Calculations on 121Sb Mössbauer spectroscopy of Ba2Sb4SiS10 (P4_2/mbc) with r2SCAN+rVV10 yield a site-averaged isomer shift δIS (rel. to InSb) of -5.31 mm/s.
With r²SCAN, we obtain for the 121Sb Mössbauer spectrum of Zr10MnSb5 (I422) a site-averaged isomer shift δIS (rel. to InSb) of 2.29 mm/s.
With r2SCAN+rVV10, we obtain for 121Sb Mössbauer spectroscopy of La8Sb5Se (I-4) a site-averaged isomer shift δIS (rel. to InSb) of 1.31 mm/s.
With r²SCAN, we obtain for the 121Sb Mössbauer spectrum of NbNi12Sb3 (P4/mmm) a site-averaged isomer shift δIS (rel. to InSb) of 3.18 mm/s.
Calculations on the 121Sb Mössbauer spectrum of AuSb3S (P21/m) with r2SCAN+rVV10 yield a site-averaged isomer shift δIS (rel. to InSb) of -3.17 mm/s.
Calculations on 121Sb Mössbauer spectroscopy of BaNi2Sb2 (P2_1/m) with r²SCAN yield a site-averaged isomer shift δIS (rel. to InSb) of 0.71 mm/s.
With r2SCAN+rVV10, we obtain for 121Sb Mössbauer spectroscopy of Sr2PdAu3Sb4 (P-4m2) a site-averaged isomer shift δIS (rel. to InSb) of -0.66 mm/s.
Calculations on 121Sb Mössbauer spectroscopy of weberite manganese pyroantimonate with r²SCAN yield a site-averaged isomer shift δIS (rel. to InSb) of 8.49 mm/s.
Calculations on the 121Sb Mössbauer spectrum of Y4Sb2PSe (P2/m) with r2SCAN+rVV10 yield a site-averaged isomer shift δIS (rel. to InSb) of 1.57 mm/s.
With r²SCAN, we obtain for 121Sb Mössbauer spectroscopy of ScVRh2Sb2 (Pmn2_1) a site-averaged isomer shift δIS (rel. to InSb) of 2.39 mm/s.